DFT results

Fe3VSb2(PO4)6 (P1); r2SCAN+U shifted to the HSE06 gap; refractive index at long wavelengths: 1.82; electronic permittivity: 3.30; refractive index at 589 nm: 1.88; birefringence at long wavelengths: 0.061; birefringence at 589 nm: 0.091; onset of direct absorption at 1 per μm: 2.53 eV
Li4PdP2S8 (P-1); r2SCAN; volume: 21 Å³ per atom
Pb2GeS4 (P21/c); r2SCAN+rVV10 and r2SCAN; electron Frohlich coupling: 2.08; electron polaron binding: 49 meV; electron polaron mass: 1.1 m_e; hole Frohlich coupling: 2.27; hole polaron binding: 54 meV; hole polaron mass: 1.4 m_e
FeCo3Ni2(11-20) surface (P-62m); r2SCAN; surface energy: 2.3 J/m²
Sr6CaSn3N2 (Cmmm); r2SCAN; shear modulus: 31.3 GPa; Young's modulus: 75.0 GPa; Poisson ratio: 0.20; density: 4.62 g/cm³; hydrostatic bulk modulus: 41.3 GPa; universal anisotropy index: 0.10
CoSnO3 (R3c); r2SCAN+U; rms displacement along one axis at 298 K (Co): 0.069 Å; rms displacement along one axis at 298 K (Sn): 0.055 Å; rms displacement along one axis at 298 K (O): 0.073 Å
BaAl2S4 (I422); HSE06; calculated band gap: 4.9 eV [measured: BaAl2S4 (cubic, Pa-3): band gap = 4.1 eV]
Sr6La4Zn3Ru2O20 (P1); r2SCAN; electron mass (along [1−10]): 4.9 m_e
Y2PtZn3 (Pmm2); r2SCAN (remark: metallic, and in good metals electrons carry most of the heat); bulk over shear modulus: 2.39; longitudinal sound speed: 4.09 km/s; transverse sound speed: 2.12 km/s; mean sound speed: 2.37 km/s; Debye temperature: 260 K; minimum lattice thermal conductivity: 0.63 W/(m K)
Li2BaPH (Cmcm); SevenNet-0 (machine-learned potential); volume: 18 Å³ per atom
Zn2Ge2P2SbAs (P1), +1.6% biaxial strain in the (001) plane; r2SCAN; lowest optical phonon at the zone centre (negative if imaginary): 77.38 cm⁻¹
AsTe3 (R-3m); r2SCAN+rVV10; electrons per atom (filled shells, Te 5p): 4.0; band centre from the Fermi level (filled shells, Te 5p): -3.43 eV
CuAl0.233Sc0.767O2 (P63/mmc), configurationally random alloy; r2SCAN; volume: 12 Å³ per atom
AgReCl4 (P-1); r2SCAN+rVV10; electron mass (at 14° from the normal to the ac plane): 2.5 m_e; electron mass (at 14° from the normal to the ab plane): 4.6 m_e; electron mass (at 13° from a): 12 m_e
Ni8ZnSi2 (C2/m); r2SCAN; mean Bader basin volume (Ni): 10.9 Å³; mean Bader basin volume (Zn): 10.9 Å³; mean Bader basin volume (Si): 10.1 Å³
AgMn3(CO3)4 (R32); r2SCAN+U; field gradient Vzz (Ag): -3.41 ×10²¹ V/m²; field gradient's asymmetry (Ag): 0.00; field gradient Vzz (Mn): -1.43 ×10²¹ V/m²; field gradient's asymmetry (Mn): 0.14; quadrupole coupling size (Mn): 11.4 MHz; highest NQR line (Mn): 3.40 MHz